Computed values

monoclinic C₆H₄BrHgNO₂ (space group C2/c, no. 15); r2SCAN+rVV10; effective mass of holes in the b direction 4.2 m_e; effective hole mass along a direction tilted 5° from the normal to the b–c plane 5.4 m_e; mh at 5° to [001] 18 m_e
hexagonal rubidium magnesium fluoride (space group P6₃/mmc, no. 194), magnesium interstitial; r2SCAN with HSE06 band edges (remark: further charges may be stable); number of unpaired electrons in the +2 charge state 0.00; number of unpaired electrons in the +1 charge state 1; number of unpaired electrons in the 0 charge state 0.00
Al₂TiO₅(010)/SrMoO₄(101) stack; r2SCAN+rVV10; work of separation W_sep 0.82 J/m2; shortest film–substrate distance 1.91 Å; interface dipole potential 2.05 eV
monoclinic NH₄La(C₂O₄)(SO₄)·H₂O (space group P2₁/c, no. 14); r2SCAN+SOC; r2SCAN band gap with spin-orbit coupling 3.94 eV
orthorhombic Cu₃SbSe₃ (space group Pnma, no. 62), copper interstitial; HSE; (1+/1-) CTL above the VBM 1.04 eV; (1+/1-) CTL below the CBM 0.28 eV
trigonal BaVAsO₆ (space group P312, no. 149); HSE; high-frequency dielectric constant 4.06; refr. index 2.02; Δn 0.311; below-gap reflectance 0.113; high-frequency polarizability α∞ 14.9 Å³ per formula unit
orthorhombic Sc₃Pd intermetallic (space group Cmcm, no. 63); r²SCAN; total magnetic moment per atom 0.39 μ_B/atom
monoclinic Hg₂PdNpO₆ (mercury palladium neptunium oxide) (space group C2/m, no. 12); r²SCAN; CBM effective mass 1.90 m_e